{"compound": "tetragonal K2Na2OSe", "space_group": "P4mm", "method": "PET-OMat-S (machine-learned potential)", "cell volume [Å³]": 141.0, "number of atoms in the cell": 6}
{"compound": "Na2CdMnCl6", "space_group": "R3", "method": "DFT (LDA)", "cell volume (hexagonal axes) [Å³]": 653.4, "number of formula units Z": 3, "volume per atom [Å³]": 21.78}
{"compound": "tetragonal LaNiSn2Ge", "space_group": "I4mm", "method": "HISS", "cell volume [Å³]": 217.6, "number of atoms in the cell": 10}
{"compound": "hexagonal Pt2B", "space_group": "P6_3/mmc", "method": "MACE-MPA-0 (machine-learned potential)", "cell volume (Z = 2) [Å³]": 79.05, "volume per atom [Å³]": 13.18}